Calculated properties

| crystal | space group | functional | result |
|---|---|---|---|
| AuAg<sub>3</sub> | I4/mmm | DFT-PBEsol | unit cell volume 133.7 Å³; number of formula units Z 2 |
| Li<sub>2</sub>HgSnS<sub>2</sub>Se<sub>2</sub> | Fmm2 | BEEF-vdW | unit cell volume (Z = 4) 813.0 Å³ |
| GeSi<sub>3</sub> | P3m1 | SevenNet-l3i5 (machine-learned potential) | unit cell volume (4 atoms) 84.94 Å³ |
| NaV<sub>4</sub>S<sub>8</sub> | Cm | DFT (r2SCAN) | unit cell volume (26 atoms) 542.1 Å³; volume per atom 20.85 Å³ |
| MgRh<sub>2</sub>In | Cmcm | DFT-PBEsol | unit cell volume (16 atoms) 247.8 Å³ |
| SO<sub>2</sub> | Aea2 | rev-vdW-DF2 | unit cell volume 207.2 Å³; number of formula units Z 4 |
| Zr<sub>3</sub>HfTi<sub>2</sub>Pd<sub>6</sub> | Cmmm | optB88-vdW | unit cell volume (24 atoms) 424.4 Å³ |
| TiTaCu<sub>5</sub>Pt | Pmm2 | DFT (r2SCAN) | unit cell volume (Z = 1) 108.8 Å³ |